Simulation summary

BiMn7O12 in C2/m was studied in HSE06 (remark: the magnetic order is undecided), where its largest site-resolved magnetic moment equals 3.38 Bohr magnetons, its saturation magnetization equals 1.57 T and its lowest energy among non-FM spin configurations, referenced to FM equals 0.0 meV per magnetic atom.